First-principles data

uranium monobismuthide (UBi) (R-3m, No. 166); r2SCAN+rVV10; conventional cell volume (hexagonal axes) 198.3 Å³; number of formula units Z 3
MnPd4Sn (C2/m, No. 12); r2SCAN; conventional cell volume (Z = 2) 188.8 Å³
Tl3Ac2UTe6 (C2/m, No. 12); r2SCAN+rVV10; unit cell volume (Z = 2) 922.8 Å³; volume per atom 38.45 Å³
dibarium titanate (Ba2TiO4) (C2/m, No. 12); PBE; unit cell volume (Z = 4) 505.4 Å³
SnSi3 (P3m1, No. 156); rSCAN; volume of the unit cell 94.09 Å³; number of formula units Z 1
TlLu7Y8O16(O2)8 (Cm, No. 8); r2SCAN; cell volume (96 atoms) 1207 Å³
Ni4Zn3Al (I4/mmm, No. 139); r2SCAN; cell volume (16 atoms) 185.8 Å³
TaNiAs (Pnma, No. 62); r2SCAN+rVV10; unit cell volume 166.6 Å³; number of formula units Z 4; volume per atom 13.88 Å³
CoAuCu4Sn6 (P-3m1, No. 164); PBEsol; unit cell volume 222.5 Å³; number of atoms in the cell 12
ZrRe2 (P63/mmc); r2SCAN; unit-cell volume 208.4 Å³; number of atoms in the cell 12
Ti3MoSi2 (P-3m1, No. 164); r2SCAN; volume of the unit cell (Z = 1) 88.59 Å³
Ba2HfO4 (I4/mmm, No. 139); PBE; cell volume (Z = 2) 239.9 Å³